r²SCAN run on LiHf2S3 (Fddd) finished: atomic volume = 17 Å3/atom
r²SCAN run on PtAuF6 (R-3), at p = 4 GPa finished: atomic volume = 13 Å3/atom
r²SCAN+U+rVV10 run on K4LiFe3Cl14 (C2/m) finished: atomic volume = 25 Å3/atom
GGA-PBEsol run on La3NiAl3Ge2 (P-62m) finished: atomic volume = 21 Å3/atom